DFT results

Within hybrid DFT (HSE06), Ca4BiTe2Br (No. 139) (at 1 GPa) (remark: without LO-TO splitting) is found to have a maximum zone-center phonon frequency (no LO-TO splitting) of 188 1/cm.
Within DFT (r2SCAN), ZrTa2Si (Cmcm) is found to have a L* value of 77, a CIELAB a* of 0.00, a CIE b* of 3 and a colour coordinate C* (CIELAB) of 3.
ZrVO4 (1 0 1) (No. 88) (outermost layer ZrO, subsurface O, from the bulk band edges) was studied in hybrid DFT (HSE06), where its conduction band minimum below the vacuum level equals 2.73 eV.
Within DFT (r2SCAN), ThPtAs (No. 156) is found to have a cell volume per atom of 21.8 Å^3/atom.
BaAlSiH (No. 156) (evaluated at temperature T = 300 K) was studied in DFT (r2SCAN), where its κL equals 11 W/mK, its monoisotopic lattice thermal conductivity equals 11 W/mK, its lattice thermal conductivity at a crystallite size of 100 nm equals 5.8 W/mK, its lattice thermal diffusivity equals 7.9 mm²/s, its constant-volume heat capacity equals 1.43 MJ/(m³ K) and its anharmonic linewidth/frequency (heat-capacity-weighted, %) equals 1.1.
Within hybrid DFT (HSE06), Nb5Hf (No. 12) (-1.5% axial strain in the [100] direction) is found to have a cell volume per atom of 18.5 Å^3/atom.
Within r2SCAN+rVV10, Cs2Gd6N2Te7 (C2/m) is found to have a √⟨u_a²⟩ of Cs at 298 K of 0.171 angstrom, a root-mean-square displacement of cesium atoms along b at 298 K of 0.151 angstrom, an rms vibrational amplitude of cesium in the c direction at 298 K of 0.159 angstrom, a √⟨u_a²⟩ of Gd at 298 K of 0.099 angstrom, a root-mean-square displacement of gadolinium atoms along b at 298 K of 0.096 angstrom and an rms vibrational amplitude of gadolinium in the c direction at 298 K of 0.094 angstrom.
U2H2BrCl3 (No. 156) was studied in r2SCAN+rVV10, where its U-projected spin moment magnitude from a calculation with spin-orbit coupling equals 2.17 μB.
Within DFT-PBEsol, KC2O2 (No. 12) (fixed RbC2O2 cell) is found to have a min. optical phonon freq. at Γ (imag. as negative) of 62.09 1/cm, a one-third of the trace of the high-frequency dielectric tensor of 2.506 and a zero-frequency electronic refractive index (directional average) of 1.583.
Na3CeU3Se8 (R-3m) was studied in r2SCAN+rVV10, where its cell volume per atom equals 28.0 Å^3/atom.
SrMgPt2Al2 (No. 164) was studied in DFT (r2SCAN), where its D(EF) with spin-orbit interaction equals 0.42 per eV per atom.
ordered CoGa0.5Al0.5 (No. 123) was studied in DFT-PBEsol, where its basal-plane ρλ equals 14.24 10⁻¹⁶ Ω m² and its c-axis resistivity–mean free path product equals 18.43 10⁻¹⁶ Ω m².
RbNpI2Br6 (No. 2) was studied in r2SCAN+rVV10, where its magnetic moment equals 0.00 Bohr magnetons per atom.
Bi3Te (No. 59) was studied in r2SCAN+rVV10, where its cell volume per atom equals 33.5 Å^3/atom.
ordered Sr0.8Ca0.2S (No. 139) was studied in r2SCAN and r2SCAN+rVV10, where its εs equals 10.9.
In(101) [I4/mmm]/SrBi2O4(100) [C2/m] was studied in r2SCAN+rVV10 with HSE06 band edges (remark: this method failed a lab check: a barrier's change between two metals on one substrate), where its ΦBn equals 1.11 eV and its ΦBp equals 2.43 eV.
Na4Zr2Ge3O12 (No. 167) was studied in DFT (r2SCAN), where its average electron effective mass equals 0.50 m₀.
BaH2 (P63/mmc) was studied in r2SCAN shifted to the HSE06 gap, where its optical absorption edge at 1 μm⁻¹ (direct transitions only) equals 3.73 eV, its calculated energy difference ΔE (absorption onset minus band gap) equals 1.06 eV, its optical absorption edge at 10 μm⁻¹ (direct transitions only) equals 3.90 eV, its direct-transition absorption coefficient α(589 nm) equals 0.00 per μm and its ideal PCE at 0.5 μm absorber thickness (direct transitions only) equals 0.3 %.
Within DFT (r2SCAN), BaAl2TiO6 (No. 15) is found to have a hole effective mass along a direction 9° from [101] of 3.5 m₀, a mh* (∥ b) of 17 m₀ and a hole effective mass along a direction 11° from [10−1] of 20 m₀.
CsK2RuCl8 (No. 10) was studied in r2SCAN+rVV10, where its dNN(Ru–Cl) equals 2.33 angstrom, its Cl–Cl nearest-neighbor distance equals 2.74 angstrom, its dNN(K–Cl) equals 3.05 angstrom and its dNN(Cs–Cl) equals 3.60 angstrom.
CuCdAlTe3 (No. 8) (evaluated at temperature T = 300 K) was studied in r2SCAN+rVV10, where its cutoff frequency for 50% of the phonon heat transport in 100 nm grains equals 41 1/cm and its cutoff frequency for 90% of the phonon heat transport in 100 nm grains equals 106 1/cm.
α-selenium dioxide (1 0 0) (outermost layer O, subsurface SeO2, from the bulk band edges) was studied in r2SCAN+rVV10, where its VBM depth below vacuum equals 8.51 eV.
largely disordered La on amorphous Al2O3 with 7 O/nm² between them was studied in DFT (r2SCAN) (remark: a learned potential made the glass), where its work function of the metal surface exposed by separating the interface equals 2.698 eV.
FrF2 (No. 139) was studied in r2SCAN shifted to the HSE06 gap, where its ordinary index no at 589 nm (E ⊥ c) equals 1.48 and its refractive index for 589 nm light polarised parallel to the c-axis equals 1.96.